Task: estimate the r²SCAN result for SnTe₄Y₄ in No. 12 (biaxial ε∥ = -0.75%, (100) plane).
Answer: atomic volume 32.9 A^3/atom

Task: estimate the r²SCAN+rVV10 result for CdMg₃Se₄ in No. 215.
Answer: number of 4d electrons per cadmium atom in filled states 10, cadmium 4d band centre (filled states only, valence band top at zero) -7.30 eV, number of 4p electrons per selenium atom in filled states 5.4 and selenium 4p band centre (filled states only, valence band top at zero) -1.49 eV